Computed values

compound	method	remark	result
tetragonal Ba₄Sb₂O(001)/rhombohedral GaF₃(101̄4) stack	r2SCAN+rVV10	-	work per unit area to separate the interface into two free surfaces 0.60 J/m^2; shortest interatomic distance across the interface 2.58 Å; interface dipole -2.14 eV
tetragonal LaOCl(001)/tetragonal AlGaAs₂(001) [zincblende (100)] stack	r2SCAN+rVV10	-	work per unit area to separate the interface into two free surfaces 0.48 J/m^2; shortest interatomic distance across the interface 2.81 Å; interface dipole -0.24 eV
monoclinic GdNbO₄(110)/tetragonal Ca₄P₂O(001) stack	r2SCAN+rVV10	-	work per unit area to separate the interface into two free surfaces 1.24 J/m^2; shortest interatomic distance across the interface 2.21 Å; interface dipole -1.54 eV
Aea2 Si2CN4(100) on Pm-3m CsBr(110)	r2SCAN+rVV10	-	work per unit area to separate the interface into two free surfaces 0.352 J/m^2; shortest interatomic distance across the interface 2.36 Å; interface dipole 1.09 eV
cubic AlAs(110)/tetragonal InGaAs₂(100) [zincblende (110)] stack, fit 3	r2SCAN+rVV10	-	reversible work per unit area to separate the interface into two free surfaces 0.99 J/m^2; shortest interatomic distance across the interface 2.45 Å; interface dipole -0.06 eV
cubic PrMg(110)/orthorhombic PtSi(101) stack	r2SCAN+rVV10	-	work per unit area to separate the interface into two free surfaces 3.05 J/m^2; shortest interatomic distance across the interface 2.64 Å; CPD -1.67 eV
SnSe(010) (Cmcm)/SiC(110) (F4̄3m) stack	r2SCAN+rVV10	-	work per unit area to separate the interface into two free surfaces 1.21 J/m^2; shortest interatomic distance across the interface 2.35 Å; interface dipole -1.23 eV
Im-3m Mo(110) on F-43m AlAs(110)	r2SCAN+rVV10	this method failed a lab check: work of separation	work per unit area to separate the interface into two free surfaces 2.74 J/m^2